r²SCAN run on Na4AlSi7ON11 (P3_1) finished: ΔHf = -1.35 eV per atom
SCAN run on MgPdCuGa intermetallic (F-43m) finished: ΔHf = -0.47 eV per atom
r²SCAN run on Zr3ZnAl2 intermetallic (P4/mmm) finished: ΔHf = -0.41 eV per atom
r²SCAN run on Ti4GeBi2 (I4/mcm) finished: ΔHf = -0.43 eV per atom
r²SCAN run on Hf2Ni2GaSb (I-42d) finished: ΔHf = -0.72 eV per atom
HSE06, corrected for spin-orbit coupling run on chalcopyrite CuGaTe2 (I-42d) finished: ΔHf = -0.42 eV per atom; vs measured: formation enthalpy = -168.2 kJ/mol, or -0.4358 eV/atom
r²SCAN run on Cu3Pd13S7 (copper palladium sulfide) (R3m) finished: ΔHf = -0.33 eV per atom
r2SCAN+rVV10 run on Ba8BiP4 (barium bismuth phosphide) (C2/m) finished: ΔHf = -1.11 eV per atom
r²SCAN run on Cr2FeC6Sb2Te2 (P-3m1) finished: ΔHf = -0.07 eV per atom
PBEsol run on K6OTe2 (Fm-3m) finished: ΔHf = -1.03 eV per atom
r²SCAN run on Rh2NiSb (rhodium nickel antimonide) (P4/mmm) finished: ΔHf = -0.23 eV per atom
r²SCAN run on Sr2CaIrO6 (strontium calcium iridium oxide) (P2_1/c) finished: ΔHf = -2.37 eV per atom